Computed values

* Co5La12Ru in C2/m, No. 12: r²SCAN+rVV10 mean net atomic charge of La from Bader analysis 0.78 e, mean net atomic charge of Co from Bader analysis -1.51 e, mean net atomic charge of Ru from Bader analysis -1.76 e
* hexagonal WS2(0001) covered by monoclinic Ta2O5(100): r²SCAN+rVV10 with HSE06 band edges VBO (Ta2O5 relative to WS2) -3.28 eV, CBO (Ta2O5 relative to WS2) -0.10 eV